Computed values

* rhombohedral Zr₂BiSb [#160], uniaxial [0001] strain of -2.25%, laterally clamped: r2SCAN meta-GGA density of states N(E) averaged over approximately E_F ± 0.2 eV 0.273 states/eV per atom, ⟨v_F⟩ 2.990 10⁵ m/s, strain energy 5.869 meV per atom, longitudinal stress in uniaxial tension (+) or compression (−) -3.313 GPa